Computed values

r²SCAN gives alumina (Al2O3) in C2/c a unit-cell volume of 1482 Å³ and a number of formula units Z of 32.
r2SCAN+D3(BJ) gives silicon tetrafluoride (SiF4) in I-43m (remark: doubtful: two programs disagree under rVV10) a cell volume V (Z = 2) of 148.2 Å³.
r²SCAN predicts that CaRhGa3 in I4mm has a unit cell volume (Z = 2) of 190.5 Å³.
r²SCAN gives AuZn2 in Pnma a volume of the unit cell of 185.6 Å³, a number of formula units Z of 4 and a volume per atom of 15.47 Å³.
r2SCAN+U gives K2FeNpO6 in Fm-3m a volume of the conventional unit cell (Z = 4) of 532.4 Å³ and a volume per atom of 13.31 Å³.
r²SCAN gives MnGa2Se2S2 in P1 a volume of the unit cell of 164.6 Å³, a number of atoms in the cell of 7 and a volume per atom of 23.52 Å³.
r²SCAN predicts that TbPtIn5 in P4/mmm has a unit cell volume (Z = 1) of 163.2 Å³.
r²SCAN gives Au3AsSe4 in I-42m a unit cell volume (16 atoms) of 409.5 Å³ and a volume per atom of 25.60 Å³.
r²SCAN predicts that Ta2WSi2 in P4/mbm has a unit cell volume (Z = 2) of 151.5 Å³.
r²SCAN predicts that cesium hexafluoroaluminate (Cs3AlF6) in I4/m has a cell volume of 397.2 Å³ and a number of atoms in the cell of 20.
r²SCAN gives La2MgPtSe5 in P21/c a volume of the conventional unit cell of 931.7 Å³ and a number of atoms in the cell of 36.
PBEsol predicts that elpasolite CLYC in Fm-3m has a volume of the unit cell of 1112 Å³, a number of atoms in the cell of 40 and a volume per atom of 27.79 Å³.